Y-Co-Ni compound YCoNi₄ [No. 216] by r²SCAN -> volume of the unit cell 317.0 Å³, number of formula units Z 4
hafnium sulfide HfS₂ [No. 60] by rSCAN -> volume of the unit cell 261.1 Å³, number of formula units Z 4
Sr-Pt-Ni compound Sr₂PtNi₃ [No. 166] by HSE -> volume of the unit cell (hexagonal axes) 315.9 Å³, number of atoms in the cell 18
ZnSc₂CSn [No. 123] by BEEF-vdW -> volume of the unit cell (5 atoms) 87.64 Å³, volume per atom 17.53 Å³
MoPt2-type WPt₂ by DFT-LDA -> volume of the unit cell (6 atoms) 87.86 Å³
BeMg₃Te₃S [No. 8] by PET-OMat-S (machine-learned potential) -> volume of the unit cell (Z = 2) 450.7 Å³, volume per atom 28.17 Å³
Sc3O4 [Pm-3m] by r²SCAN -> volume of the unit cell 80.29 Å³, number of atoms in the cell 7
GaBAsSb [Pmm2] by PBE+D3(BJ) -> volume of the unit cell (4 atoms) 82.57 Å³
B1 InP by GGA-PBEsol -> volume of the unit cell (Z = 4) 162.1 Å³
Y-Pt-Ga compound YPt₂Ga [No. 194] by GGA-PBEsol -> volume of the unit cell 146.0 Å³, number of atoms in the cell 8, volume per atom 18.25 Å³
sodium palladium fluoride Na₂PdF₄ [No. 14] by r²SCAN -> volume of the unit cell (14 atoms) 187.7 Å³
BN [No. 216] by GGA-PBE -> volume of the unit cell 47.65 Å³, number of formula units Z 4
scandium lead tin oxide Sc₂PbSnO₆ [No. 148] by GGA-PBEsol -> volume of the unit cell (hexagonal axes) 422.7 Å³, number of formula units Z 3, volume per atom 14.09 Å³
ZrSn₂S₄Se₂ [No. 8] by r²SCAN+rVV10 -> volume of the unit cell 439.5 Å³, number of formula units Z 2
pseudobrookite-type MgTi₂O₅ by HSE -> volume of the unit cell (32 atoms) 360.6 Å³, volume per atom 11.27 Å³
cesium zinc antimonide CsZnSb [No. 194] by PET-MAD-S 1.6 (machine-learned potential) -> volume of the unit cell (Z = 2) 217.9 Å³, volume per atom 36.32 Å³
tungsten molybdenum sulfide W₃MoS₈ [No. 6] by PBE+D3(BJ) -> volume of the unit cell 211.9 Å³, number of formula units Z 1
CsAsO₃ [No. 59] by GGA-PBEsol -> volume of the unit cell 192.4 Å³, number of atoms in the cell 10
GeW₃O₈ [No. 156] by r²SCAN -> volume of the unit cell (Z = 1) 125.5 Å³, volume per atom 10.46 Å³
RbKZnO2 [I4mm] by N12 -> volume of the unit cell (10 atoms) 217.9 Å³, volume per atom 21.79 Å³
TaAu [Cmme] by mBEEF -> volume of the unit cell (Z = 4) 135.9 Å³
cesium gold copper oxide Cs₂AuCuO₂ [No. 12] by SevenNet-0 (machine-learned potential) -> volume of the unit cell 350.2 Å³, number of atoms in the cell 12, volume per atom 29.18 Å³
Fe-Co-Ir-In compound Fe₃Co₂Ir₂In [No. 47] by GGA-PBEsol -> volume of the unit cell (8 atoms) 104.9 Å³
GaBiO4 [Cmmm] by r²SCAN -> volume of the unit cell 141.9 Å³, number of atoms in the cell 12
Ti-Nb-Ru compound TiNb₃Ru [No. 160] by GGA-PBEsol -> volume of the unit cell (hexagonal axes) 243.2 Å³, number of formula units Z 3
SnBrF [No. 62] by r²SCAN+rVV10 -> volume of the unit cell (12 atoms) 293.4 Å³
SmSb2O4Cl [P4/mmm] by HSE -> volume of the unit cell (8 atoms) 127.3 Å³
tin lead germanide Sn₈PbGe [No. 83] by MS-PBEl -> volume of the unit cell (Z = 1) 264.0 Å³, volume per atom 26.40 Å³
Ga₆P₅Sb [No. 8] by GGA-PBEsol -> volume of the unit cell 514.3 Å³, number of atoms in the cell 24, volume per atom 21.43 Å³
yttrium bromide Y₂Br₃ [No. 12] by r²SCAN+rVV10 -> volume of the unit cell 589.6 Å³, number of formula units Z 4
tantalum niobium arsenide TaNbAs₂ [No. 44] by vdW-DF2 -> volume of the unit cell 153.1 Å³, number of formula units Z 2, volume per atom 19.14 Å³
In₂GeSiO₇ [No. 8] by PET-MAD-S 1.6+D3(BJ) (machine-learned potential) -> volume of the unit cell 271.6 Å³, number of formula units Z 2